DFT results

At the r2SCAN level, MgPd3Zn2 (P4/mmm) shows a Pd-4d N(E_F) per eV per Pd atom of 0.10 and a Zn-3d N(E_F) per eV per Zn atom of 0.006.
At the r2SCAN level, ScPd2In4 (P4/mmm) shows a Sc-3d N(E_F) per eV per Sc atom of 0.93, a Pd-4d N(E_F) per eV per Pd atom of 0.20, an In-5s N(E_F) per eV per In atom of 0.055 and an In-5p N(E_F) per eV per In atom of 0.23.
According to r2SCAN, La12MgGe5 (Immm) has a La-5d N(E_F) per eV per La atom of 0.99, a La-4f N(E_F) per eV per La atom of 0.088, a Ge-4s N(E_F) per eV per Ge atom of 0.021 and a Ge-4p N(E_F) per eV per Ge atom of 0.19.
At the r2SCAN level, Sc2Zr2Zn (I4/mmm) shows a Sc-3d N(E_F) per eV per Sc atom of 0.93, a Zr-4d N(E_F) per eV per Zr atom of 1.15 and a Zn-3d N(E_F) per eV per Zn atom of 0.010.
At the r2SCAN level, Cr3MnPt12 (P4/mmm) shows a Cr-3d N(E_F) per eV per Cr atom of 1.36, a Mn-3d N(E_F) per eV per Mn atom of 0.18 and a Pt-5d N(E_F) per eV per Pt atom of 0.98.
At the r2SCAN level, Mn2Co3Ga (Cmmm) shows a Mn-3d N(E_F) per eV per Mn atom of 0.40, a Co-3d N(E_F) per eV per Co atom of 0.44, a Ga-4s N(E_F) per eV per Ga atom of 0.033 and a Ga-4p N(E_F) per eV per Ga atom of 0.15.
According to r2SCAN, Zr3IrAu2Al3 (P-62m) has a Zr-4d N(E_F) per eV per Zr atom of 0.82, an Ir-5d N(E_F) per eV per Ir atom of 0.28, an Au-5d N(E_F) per eV per Au atom of 0.12 and an Al-3p N(E_F) per eV per Al atom of 0.25.
At the r2SCAN level, YHf3Zr2N6 (C2/m) shows an Y-4d N(E_F) per eV per Y atom of 0.31, a Hf-5d N(E_F) per eV per Hf atom of 0.35, a Zr-4d N(E_F) per eV per Zr atom of 0.60 and a N-2p N(E_F) per eV per N atom of 0.085.
According to r2SCAN, CaCo3Rh3As4 (P-6m2) has a Ca-3d N(E_F) per eV per Ca atom of 0.20, a Co-3d N(E_F) per eV per Co atom of 0.52, a Rh-4d N(E_F) per eV per Rh atom of 0.45, an As-4s N(E_F) per eV per As atom of 0.012 and an As-4p N(E_F) per eV per As atom of 0.29.
According to r2SCAN, Ti2Te2S (P21/m) has a Ti-3d N(E_F) per eV per Ti atom of 0.88, a Te-5s N(E_F) per eV per Te atom of 0.005, a Te-5p N(E_F) per eV per Te atom of 0.13 and a S-3p N(E_F) per eV per S atom of 0.058.
According to r2SCAN, Zr4Nb2Ga3C3 (C2/c) has a Zr-4d N(E_F) per eV per Zr atom of 0.52, a Nb-4d N(E_F) per eV per Nb atom of 0.60, a Ga-4s N(E_F) per eV per Ga atom of 0.014, a Ga-4p N(E_F) per eV per Ga atom of 0.15 and a C-2p N(E_F) per eV per C atom of 0.040.
At the r2SCAN level, SrPd6Si6 (Ibam) shows a Sr-4d N(E_F) per eV per Sr atom of 0.42, a Pd-4d N(E_F) per eV per Pd atom of 0.18 and a Si-3p N(E_F) per eV per Si atom of 0.24.
According to r2SCAN, LaAgAl4 (C2/m) has a La-5d N(E_F) per eV per La atom of 0.47, a La-4f N(E_F) per eV per La atom of 0.11, an Ag-4d N(E_F) per eV per Ag atom of 0.050 and an Al-3p N(E_F) per eV per Al atom of 0.22.
At the r2SCAN level, Sr4Zn2GaSi5 (P-6m2) shows a Sr-4d N(E_F) per eV per Sr atom of 0.37, a Zn-3d N(E_F) per eV per Zn atom of 0.013, a Ga-4s N(E_F) per eV per Ga atom of 0.047, a Ga-4p N(E_F) per eV per Ga atom of 0.23 and a Si-3p N(E_F) per eV per Si atom of 0.28.
At the r2SCAN+rVV10 level, TlSnAsTe3 (P21/m) shows a Te-5s N(E_F) per eV per Te atom of 0.004 and a Te-5p N(E_F) per eV per Te atom of 0.14.
According to r2SCAN, La3Rh2Ge4 (C2/m) has a La-5d N(E_F) per eV per La atom of 0.64, a La-4f N(E_F) per eV per La atom of 0.082, a Rh-4d N(E_F) per eV per Rh atom of 0.51, a Ge-4s N(E_F) per eV per Ge atom of 0.025 and a Ge-4p N(E_F) per eV per Ge atom of 0.44.
According to r2SCAN, Ca2Ni3B6 (Cmmm) has a Ca-3d N(E_F) per eV per Ca atom of 0.16, a Ni-3d N(E_F) per eV per Ni atom of 0.35 and a B-2p N(E_F) per eV per B atom of 0.21.
At the r2SCAN level, ZrRh6Zn5 (Cmmm) shows a Zr-4d N(E_F) per eV per Zr atom of 0.20, a Rh-4d N(E_F) per eV per Rh atom of 0.50 and a Zn-3d N(E_F) per eV per Zn atom of 0.013.
At the r2SCAN level, Mg5Pd2 (Ibam) shows a Pd-4d N(E_F) per eV per Pd atom of 0.10.
At the r2SCAN level, Cm4SiS3 (I4/mmm) shows a curium 6d projected DOS at the Fermi energy per eV per curium atom of 0.45, a curium 5f projected DOS at the Fermi energy per eV per curium atom of 0.18, a Si-3p N(E_F) per eV per Si atom of 0.21 and a S-3p N(E_F) per eV per S atom of 0.044.
At the r2SCAN level, Sc5ZrAl2 (Pbam) shows a Sc-3d N(E_F) per eV per Sc atom of 1.04, a Zr-4d N(E_F) per eV per Zr atom of 1.27 and an Al-3p N(E_F) per eV per Al atom of 0.17.
According to r2SCAN, Sc5Rh6Sn (Immm) has a Sc-3d N(E_F) per eV per Sc atom of 0.26, a Rh-4d N(E_F) per eV per Rh atom of 0.44, a Sn-5s N(E_F) per eV per Sn atom of 0.027 and a Sn-5p N(E_F) per eV per Sn atom of 0.42.
At the r2SCAN level, Hf4Ni3Ir (Pmm2) shows a Hf-5d N(E_F) per eV per Hf atom of 0.78, a Ni-3d N(E_F) per eV per Ni atom of 0.25 and an Ir-5d N(E_F) per eV per Ir atom of 0.24.
According to r2SCAN, La2MgRh2 (Immm) has a La-5d N(E_F) per eV per La atom of 0.97, a La-4f N(E_F) per eV per La atom of 0.078 and a Rh-4d N(E_F) per eV per Rh atom of 0.35.